Simulation summary

According to r2SCAN meta-GGA, LaPdSi (P4/nmm) has a cell volume (6 atoms) of 131.7 Å³. According to DFT (PBEsol), Cu2Sb-type MnAlGe (P4/nmm) has a cell volume (6 atoms) of 86.88 Å³. According to vdW-DF3-opt1, Al3PSb2 (P3m1) has a cell volume V (6 atoms) of 156.9 Å³. According to r2SCAN meta-GGA, KNaCd3O4 (Cm) has a unit cell volume (Z = 2) of 300.8 Å³.